Calculated properties

[DFT-r2SCAN] chalcopyrite AgInSe2 (I-42d), -4.5% uniaxial strain along [110]: lowest optical phonon at the zone centre (negative if imaginary) = 22.02 cm⁻¹
[MACE-MPA-0 (machine-learned potential)] NTi2Zn MAX phase, +2.4% uniaxial strain along [1-100], other dimensions held: lowest optical phonon at the zone centre (negative if imaginary) = 67.50 cm⁻¹
[DFT-PBEsol] PdPtRhTa (I-4m2, no. 119): lowest optical phonon at the zone centre (negative if imaginary) = 118.5 cm⁻¹, resistivity from phonons at 300 K (in the basal plane) = 18.73 μΩ cm, resistivity from phonons at 300 K (along c) = 14.47 μΩ cm, electron-phonon coupling constant λ = 0.309, electrons' mean free path at 300 K = 8.065 nm
[PET-OMat-S (machine-learned potential)] CTi3Zn (Pm-3m, no. 221): lowest optical phonon at the zone centre (negative if imaginary) = 159.3 cm⁻¹
[DFT-PBEsol] Be2CdZnO4 (P3m1): lowest optical phonon at the zone centre (negative if imaginary) = 38.46 cm⁻¹
[BEEF-vdW] AlBaHfIr (F-43m, no. 216): lowest optical phonon at the zone centre (negative if imaginary) = 85.50 cm⁻¹, onset of strong absorption (10 per μm) = 0.795 eV, reflectance at 589 nm = 65.05 %, refractive index at 589 nm = 3.716, extinction coefficient at 589 nm = 4.504, refractive index at 193 nm = 1.244
[PET-OMAD-S (machine-learned potential)] Mo3Nb2 (R-3m, no. 166): lowest optical phonon at the zone centre (negative if imaginary) = 187.9 cm⁻¹
[DFT-PBEsol] BaHf2O6Sr (R3, no. 146), at 2.5 GPa: lowest optical phonon at the zone centre (negative if imaginary) = 107.8 cm⁻¹, mean electronic relative permittivity = 4.090, long-wavelength refractive index (mean over directions) = 2.022, birefringence (extraordinary less ordinary index) = -0.083